DFT results

## PdCo2PtIn2 (P3m1)
PBEsol+DMFT results
remark: doubtful: the cells may differ in a second way, such as a distortion that only some of them made, so their differences needn't come from the stated change
Sommerfeld coefficient γ: 67.56 mJ/(mol K²)

## Sc2Ir3Ga (P-3m1)
DFT (r2SCAN) results
energy above the ground-state hull: 12 meV per atom
cohesive energy (E_coh): 6.32 eV per atom
DOS at the Fermi level: 0.04 per eV per atom
bare Sommerfeld coefficient: 0.54 mJ/(mol K²)
density: 13.13 g/cm^3
ΔHf (incl. SOC): -0.920 eV per atom

## Hf6ZnC4 (Cmcm)
DFT (r2SCAN) results
energy above the ground-state hull: 5 meV per atom
cohesive energy (E_coh): 7.26 eV per atom
DOS at the Fermi level: 0.29 per eV per atom
bare Sommerfeld coefficient: 7.4 mJ/(mol K²)
density: 12.34 g/cm^3
ΔHf (incl. SOC): -0.884 eV per atom

## NiPd5Ga2 (Pbam)
DFT (r2SCAN) results
energy above the ground-state hull: 66 meV per atom
cohesive energy (E_coh): 4.29 eV per atom
DOS at the Fermi level: 0.48 per eV per atom
bare Sommerfeld coefficient: 9.12 mJ/(mol K²)
density: 10.69 g/cm^3

## amorphous Si0.56Mg0.44O1.115N0.296
r²SCAN+rVV10 results
remark: a learned potential made the glass
vibrational entropy at 300 K: 1.70 k_B per atom
vibrational zero-point energy: 94.2 meV per atom

## NiCoMnF6 (P4_2nm)
r²SCAN+U results
phonon entropy at 50 K: 12.6 J/(mol K)
phonon entropy at 100 K: 54.0 J/(mol K)
phonon entropy at 200 K: 143.1 J/(mol K)
phonon entropy at 298 K: 214.2 J/(mol K)
phonon entropy at 600 K: 358.2 J/(mol K)
phonon entropy at 1000 K: 469.8 J/(mol K)

## AgAsS (Pnma)
DFT (r2SCAN) results
isochoric molar heat capacity at 50 K: 29.7 J/(mol K)
isochoric molar heat capacity at 100 K: 48.9 J/(mol K)
isochoric molar heat capacity at 200 K: 65.1 J/(mol K)
isochoric molar heat capacity at 298 K: 69.9 J/(mol K)
isochoric molar heat capacity at 600 K: 73.5 J/(mol K)
isochoric molar heat capacity at 1000 K: 74.4 J/(mol K)

## YRuIrGa2 (I-4m2)
DFT (r2SCAN) results
energy above the ground-state hull: 59 meV per atom
cohesive energy (E_coh): 5.29 eV per atom
DOS at the Fermi level: 0.24 per eV per atom
bare Sommerfeld coefficient: 2.85 mJ/(mol K²)
density: 9.72 g/cm^3
ΔHf (incl. SOC): -0.638 eV per atom

## Ti5In2Sb (I4/mmm)
DFT (r2SCAN) results
energy above the ground-state hull: 12 meV per atom
cohesive energy (E_coh): 4.19 eV per atom
DOS at the Fermi level: 0.80 per eV per atom
bare Sommerfeld coefficient: 15.12 mJ/(mol K²)
density: 6.70 g/cm^3
ΔHf (incl. SOC): -0.349 eV per atom

## BiMnIrO6 (P4_2nm)
r²SCAN+U results
isochoric molar heat capacity at 50 K: 29.7 J/(mol K)
isochoric molar heat capacity at 100 K: 75.6 J/(mol K)
isochoric molar heat capacity at 200 K: 143.1 J/(mol K)
isochoric molar heat capacity at 298 K: 177.3 J/(mol K)
isochoric molar heat capacity at 600 K: 210.6 J/(mol K)
isochoric molar heat capacity at 1000 K: 219.6 J/(mol K)

## Ca6Au2In (Immm)
DFT (r2SCAN) results
energy above the ground-state hull: 32 meV per atom
cohesive energy (E_coh): 2.99 eV per atom
DOS at the Fermi level: 0.64 per eV per atom
bare Sommerfeld coefficient: 13.50 mJ/(mol K²)
density: 4.50 g/cm^3
ΔHf (incl. SOC): -0.580 eV per atom

## ZrIrCo (Imma), -1.5% biaxial strain in the (010) plane
PBEsol+DMFT results
Sommerfeld coefficient γ: 10.791 mJ/(mol K²)

## Cs2Pu2F7 (Cmmm)
DFT (r2SCAN) results
energy above the ground-state hull: 51 meV per atom
cohesive energy (E_coh): 4.83 eV per atom
DOS at the Fermi level: 0.62 per eV per atom
bare Sommerfeld coefficient: 16.2 mJ/(mol K²)
density: 6.24 g/cm^3
ΔHf (incl. SOC): -3.517 eV per atom

## BeO (P6_3/m)
PET-OMAD-S (machine-learned potential) results
lowest zone-center optical phonon frequency (negative if imaginary): 238.6 cm-1
directionally averaged linear coefficient of thermal expansion (CTE) at 300 K: 3.876 ppm/°C
average Grüneisen parameter at 300 K: 0.712
heat capacity at constant pressure (300 K): 27.08 J/(mol K)
entropy at 298.15 K: 17.042 J/(mol K)
measured: BeO (P63mc): linear thermal expansion coefficient = 9 10⁻⁶/K (mean value), Grüneisen parameter = 1.19 (298 K), heat capacity = 25.76 J/(mol K) (300 K), standard entropy = 14 J/(mol K) (298 K)

## MgSeO3·2H2O (P2_1/c)
DFT (r2SCAN) results
isochoric molar heat capacity at 50 K: 22 J/(mol K)
isochoric molar heat capacity at 100 K: 64 J/(mol K)
isochoric molar heat capacity at 200 K: 121 J/(mol K)
isochoric molar heat capacity at 298 K: 157 J/(mol K)
isochoric molar heat capacity at 600 K: 207 J/(mol K)
isochoric molar heat capacity at 1000 K: 232 J/(mol K)

## LuRuIn5 (P4/mmm)
PBEsol+DMFT results
Sommerfeld coefficient γ: 6.937 mJ/(mol K²)

## Sr9Bi3N2 (P-3m1)
r²SCAN+rVV10 results
energy above the ground-state hull: 46 meV per atom
cohesive energy (E_coh): 3.44 eV per atom
DOS at the Fermi level: 0.22 per eV per atom
bare Sommerfeld coefficient: 7.3 mJ/(mol K²)
density: 5.48 g/cm^3
ΔHf (incl. SOC): -0.937 eV per atom

## Mn2Fe2Co (R3m)
PBEsol+DMFT results
Sommerfeld coefficient γ: 32.785 mJ/(mol K²)

## TiNbSb (Pnma)
DFT (r2SCAN) results
energy above the ground-state hull: 69 meV per atom
cohesive energy (E_coh): 4.96 eV per atom
DOS at the Fermi level: 0.54 per eV per atom
bare Sommerfeld coefficient: 3.81 mJ/(mol K²)
density: 7.55 g/cm^3
ΔHf (incl. SOC): -0.410 eV per atom

## Y9In3N2 (P-3m1)
DFT (r2SCAN) results
heat capacity per unit mass at 300 K: 0.291 kJ/(kg K)
electronic contribution to the heat capacity: 7 J/(mol K)

## La6GeP2Te3 (C2/m)
r²SCAN+rVV10 results
energy above the ground-state hull: 2 meV per atom
cohesive energy (E_coh): 5.45 eV per atom
DOS at the Fermi level: 0.40 per eV per atom
bare Sommerfeld coefficient: 11.2 mJ/(mol K²)
density: 6.00 g/cm^3
ΔHf (incl. SOC): -1.776 eV per atom

## NbMn2Pd9 (P4/mmm)
DFT (r2SCAN) results
energy above the ground-state hull: 14 meV per atom
cohesive energy (E_coh): 4.56 eV per atom
DOS at the Fermi level: 0.55 per eV per atom
bare Sommerfeld coefficient: 15.5 mJ/(mol K²)
density: 10.69 g/cm^3

## Ta4MnPt5 (P4/mmm)
DFT (r2SCAN) results
energy above the ground-state hull: 3 meV per atom
cohesive energy (E_coh): 7.05 eV per atom
DOS at the Fermi level: 0.35 per eV per atom
bare Sommerfeld coefficient: 8.2 mJ/(mol K²)
density: 18.37 g/cm^3
ΔHf (incl. SOC): -0.695 eV per atom

## CaLa2Mg (P4mm)
DFT (r2SCAN) results
energy above the ground-state hull: 43 meV per atom
cohesive energy (E_coh): 2.94 eV per atom
DOS at the Fermi level: 1.01 per eV per atom
bare Sommerfeld coefficient: 9.48 mJ/(mol K²)
density: 3.99 g/cm^3